Simulation summary

Ir2Ti in C2/m / r2SCAN / wavelength at the reflectance minimum: 660 nm / R_min at the reflectivity dip: 57 %
PdSn4S3 in Pm / r2SCAN+rVV10 / wavelength at the reflectance minimum: 390 nm / R_min at the reflectivity dip: 41 %
La2Cu4Ge3As in P4mm / r2SCAN / wavelength at the reflectance minimum: 670 nm / R_min at the reflectivity dip: 47 %
Cu9SrSi2 in I41/amd / r2SCAN / wavelength at the reflectance minimum: 520 nm / R_min at the reflectivity dip: 49 %